| formula | symmetry | system | measured | method | remark | result |
|---|---|---|---|---|---|---|
| monoclinic intermetallic Fe3RhPt6 | P2_1/m | - | - | r2SCAN | - | μ0M 1.09 T; spin polarisation at the Fermi level -39 % |
| orthorhombic cesium yttrium cadmium selenide CsYCdSe3 | Cmcm | substitutional F on the Se site, Wyckoff site 8f, x = 0, y = 0.38, z = 0.54 | - | r2SCAN+rVV10 with HSE06 band edges | further charges may be stable | (-1/+1) transition level above the valence band 1.98 eV; (-1/+1) transition level below the conduction band 1.16 eV |
| orthorhombic intermetallic TiWMn | Cmcm | - | - | r2SCAN | - | average volume per atom 14 A^3/atom |
| η-AuSn4 | Ccce | - | AuSn4 (Aea2): Young's modulus 71 GPa (polycrystal, bulk cast sample, annealed, ultrasonic resonance) | PBEsol | - | modulus of rigidity 13 GPa; E 36 GPa |
| orthorhombic iron telluride Fe7Te6 | Cmm2 | - | - | r2SCAN | - | average volume per atom 24 A^3/atom |
| triclinic As12Be8P4SiSn7(012) | P1 | - | - | r2SCAN | - | surface energy σ 0.9 J/m² |
| K2Na(NH2)3 | P42/m | - | - | r2SCAN | - | rms displacement of H along c at 298 K 0.250 angstrom; √⟨u_⊥c²⟩ of H at 298 K 0.249 angstrom |
| I-43m Li3NbO4(110) on R-3m RbLaSe2(10-11) | - | - | - | r2SCAN+rVV10 | - | separation work 0.50 J/m²; shortest film–substrate distance 2.43 angstrom; interfacial dipole 0.30 eV |
| trigonal HfS3SeTa | P3m1 | - | - | MS2 | doubtful: it includes the strain energy of another functional's geometry | E_form -1.3 eV/atom |
| tetragonal intermetallic In2PdNi | P4/mmm | - | - | HSEsol | - | lowest zone-center optical phonon frequency (negative if imaginary) 58.78 1/cm |
| NaCoF3 | Pnma | - | - | r2SCAN+U | - | ratio of bulk to shear moduli (K/G) 2.28; longitudinal sound velocity 5.55 km s⁻¹; transverse wave speed cT 2.92 km s⁻¹; average elastic wave velocity vm 3.26 km s⁻¹; Debye temperature TD 428 K; κL,min 1.2 W/mK |
| SrTiPd2 | P4/mmm | - | - | r2SCAN | - | ε2^inter(0.5 eV) 35; ε2^inter(0.75 eV) 49; ε2^inter(1 eV) 37; ε2^inter(1.25 eV) 23; ε2^inter(1.5 eV) 22; ε2^inter(2 eV) 13 |
| LaIrSbO | P4/nmm | (101) surface, 7.6 Å film | - | r2SCAN | - | D(E) averaged from about 0.2 eV below to about 0.2 eV above EF 0.200 states/eV per atom |
| hexagonal magnesium platinum silicide Mg2PtSi | P6_3/mmc | - | - | r2SCAN | - | color coordinate L* 75; CIELAB a* -2; CIE b* 3; chroma C* 3 |
| orthorhombic intermetallic Sr3Ag3Al8 | Immm | - | - | r2SCAN | - | color coordinate L* 81; CIELAB a* 0.00; CIE b* -1; chroma C* 1 |
| tetragonal intermetallic ScTaAg | P4/nmm | - | - | r2SCAN | - | ε2^inter(3 eV) 14; ε2^inter(5 eV) 8.8 |